Simulation summary

Calculations on Hf2ON2 [P1] with r²SCAN + spin-orbit coupling yield a VB spin splitting of 17 meV, a valence-band spin-splitting coefficient α of 0.19 eV Å and a spin splitting of the conduction band of 0.00 meV.
With r²SCAN + spin-orbit coupling, we obtain for Fr2Pt3Te4 [Fmmm] a VB spin splitting of 0.00 meV, a valence-band spin-splitting coefficient α of 0.00 eV Å, a spin splitting of the conduction band of 0.00 meV and a conduction-band spin-splitting coefficient α of 0.00 eV Å.